NiSi (001) grown on Sr₂Si (100) was studied in r²SCAN+rVV10 (remark: this method failed a lab check: work of separation), where its work of separation W_sep equals 2.05 J m-2.

Within r²SCAN+rVV10, Hf (101̄0) grown on Ag₂BaSnS₄ (001), fit 2 (remark: this method failed a lab check: work of separation) is found to have a work of separation W_sep of 2.88 J m-2.

CuAl₂ (211) grown on CaF₂ (111) was studied in r²SCAN+rVV10 (remark: this method failed a lab check: work of separation), where its work of separation W_sep equals 0.49 J m-2.

Within r²SCAN+rVV10, InTe (100) grown on GaF₃ (112̄0) (remark: this method failed a lab check: work of separation) is found to have a work of separation W_sep of 0.455 J m-2.

Within r²SCAN+rVV10, Mo (110) grown on BaMoO₄ (001) (remark: this method failed a lab check: work of separation) is found to have a work of separation W_sep of 1.42 J m-2.

Within r²SCAN+rVV10, YCu₅ (0001) grown on FeGa₃ (111) (remark: this method failed a lab check: work of separation) is found to have a work of separation W_sep of 2.96 J m-2.

Within r²SCAN+rVV10, Cr₂AlC (0001) grown on MgB₇ (011) (remark: this method failed a lab check: work of separation) is found to have a work of separation W_sep of 4.55 J m-2.

Within r²SCAN+rVV10, ScPt (111) grown on WS₂ (0001) (remark: this method failed a lab check: work of separation) is found to have a work of separation W_sep of 0.934 J m-2.

P63mc ZnO(10-10) on R-3 ZnPtF6(01-12) was studied in r²SCAN+rVV10, where its work of separation W_sep equals 0.726 J m-2, its closest atomic contact across the interface equals 1.99 angstrom and its interfacial dipole energy equals -1.98 eV.

Within r²SCAN+rVV10, ThRh₃ (111) grown on Mg₂Ge (111) (remark: this method failed a lab check: work of separation) is found to have a work of separation W_sep of 2.06 J m-2.

BaGeO₃ (001) grown on PbS (100) was studied in r²SCAN+rVV10, where its work of separation W_sep equals 0.47 J m-2, its closest atomic contact across the interface equals 2.52 angstrom and its interfacial dipole energy equals -1.11 eV.

LiCl (100) grown on HfO₂ (001) [Pbca], fit 2 was studied in r²SCAN+rVV10, where its work of separation W_sep equals 0.905 J m-2, its closest atomic contact across the interface equals 1.87 angstrom and its interfacial dipole energy equals -1.32 eV.

Fm-3m SnTe(110) on I4/mmm Sr2ZnN2(001), fit 2 was studied in r²SCAN+rVV10, where its work of separation W_sep equals 0.754 J m-2, its closest atomic contact across the interface equals 2.05 angstrom and its interfacial dipole energy equals 2.42 eV.

hexagonal GaN (101̄0) grown on SeO₂ (100), fit 2 was studied in r²SCAN+rVV10, where its work of separation W_sep equals 0.459 J m-2, its closest atomic contact across the interface equals 2.03 angstrom and its interfacial dipole energy equals 0.644 eV.

Within r²SCAN+rVV10, the Pb (001)–Mg₂SiO₄ (100) interface (remark: this method failed a lab check: a work of adhesion's change between two substrates) is found to have a work of separation W_sep of 0.50 J m-2, a work of adhesion (limited to the metal's work of cohesion) of 0.50 J m-2 and a wetting angle of 86 degrees.

Within r²SCAN+rVV10, KAlF₄ (001) grown on Ba₃SiO₅ (001) is found to have a work of separation W_sep of 1.03 J m-2, a closest atomic contact across the interface of 2.54 angstrom and an interfacial dipole energy of 0.314 eV.